We ran SevenNet-0 (machine-learned potential) on TiO2(B) [C2/m] and found that its unit cell volume is 293.3 Å³, its number of formula units Z is 8 and its volume per atom is 12.22 Å³.
We ran BLYP on brownmillerite-type Ca2Fe2O5 and found that its cell volume V (36 atoms) is 466.9 Å³.
We ran r²SCAN on rock-salt LaTe and found that its cell volume is 274.2 Å³, its number of formula units Z is 4 and its volume per atom is 34.28 Å³.
We ran r²SCAN on Sc4SnBiN2 [P-6m2] and found that its volume of the conventional unit cell is 138.6 Å³ and its number of atoms in the cell is 8.
When CaSbS2F [P4/nmm] is calculated with LDA, the volume of the conventional unit cell (Z = 2) is 194.0 Å³ and the volume per atom is 19.40 Å³.
When bulk Janus 3R-MoSSe is calculated with GFN1-xTB (tight binding) (remark: doubtful: it relaxed to a cell whose proportions differ from the given one's by over 8%), the volume of the unit cell (hexagonal axes) is 169.2 Å³ and the number of atoms in the cell is 9.
When TiSnS3Se [C2/m] is calculated with PBEsol, the volume of the unit cell is 523.7 Å³, the number of formula units Z is 4 and the volume per atom is 21.82 Å³.
When Be2Si2P3As [C2] is calculated with r²SCAN, the unit cell volume is 275.5 Å³, the number of formula units Z is 2 and the volume per atom is 17.22 Å³.
When BiIn(BO3)2 [C2] is calculated with HSE06, the unit cell volume is 314.2 Å³, the number of atoms in the cell is 20 and the volume per atom is 15.71 Å³.
When olivine-type MgAl2S4 is calculated with r2SCAN+rVV10, the unit-cell volume (Z = 4) is 532.8 Å³.
We ran EAM (force field) on Fe4Co [R-3m] and found that its cell volume (hexagonal axes) is 174.7 Å³ and its number of formula units Z is 3.
When InGaS2 [P2_1/m] is calculated with PET-OMat-S (machine-learned potential), the cell volume is 235.6 Å³ and the number of formula units Z is 2.
When Heusler AuAgZn2 is calculated with PBE, the unit cell volume (Z = 4) is 257.6 Å³.
We ran r²SCAN on Pd3In7 [Im-3m] and found that its unit cell volume (Z = 4) is 858.0 Å³.
When YSb3O9 [Cmcm] is calculated with r²SCAN, the volume of the conventional unit cell is 659.4 Å³ and the number of atoms in the cell is 52.
We ran SOGGA11 on Cu3As [Pm-3m] and found that its unit cell volume is 100.9 Å³ and its number of atoms in the cell is 4.
We ran r²SCAN on Ag4SnSe5 [I4/m] and found that its cell volume V is 435.9 Å³ and its number of formula units Z is 2.
We ran r²SCAN on YGe2 [I4_1/amd] and found that its unit cell volume is 259.7 Å³ and its number of atoms in the cell is 12.
When β-Hg is calculated with PBEsol, the unit-cell volume is 47.80 Å³ and the number of atoms in the cell is 2.
When Pr2SiO4(CN2) [P-1] is calculated with r2SCANh, the unit-cell volume (Z = 2) is 271.8 Å³.
When Sr3WO6 [P21/c] is calculated with r2SCANh, the volume of the conventional unit cell is 293.2 Å³ and the number of formula units Z is 2.
When pyroxene CaCoGe2O6 is calculated with r2SCAN+U, the volume of the unit cell is 478.8 Å³, the number of atoms in the cell is 40 and the volume per atom is 11.97 Å³.
We ran r²SCAN on PrMnO4 [I4_1/amd] and found that its volume of the unit cell (24 atoms) is 349.4 Å³.
When ScZrSnC [P-3m1] is calculated with vdW-DF-cx, the cell volume (Z = 2) is 143.4 Å³.